crystal; functional; remark; thermal conductivity k at 300 K [W m⁻¹ K⁻¹]; electronic part of the thermal conductivity (κel) at 300 K [W m⁻¹ K⁻¹]; phononic thermal conductivity kph at 300 K [W m⁻¹ K⁻¹]
a-Cu₅₀Hf₅₀; r²SCAN; "a learned potential made the glass; this method failed its lab check"; 4.47; 4.03; 0.44